compound  symmetry  method  remark  result
Au$_6$Ca$_2$Si$_3$  R-3c  r²SCAN  -  density 10.80 g/cm³; energy above competing phases 52 meV/atom; cohesive energy 3.96 eV/atom; states at Fermi level 0.39 per eV per atom
BiRhSm  Pnma  r²SCAN  -  density 11.05 g/cm³; energy above competing phases 5 meV/atom; states at Fermi level 0.55 per eV per atom
AlCdLiMg$_2$S$_5$  Cc  r²SCAN+rVV10  -  density 2.71 g/cm³; energy above competing phases 48 meV/atom; cohesive energy 3.94 eV/atom
SiCaON glass (26.4 at.% Si, 16.9 at.% Ca, 31.2 at.% O and 25.6 at.% N)  -  r²SCAN+rVV10  a learned potential made the glass  density 2.89 g/cm³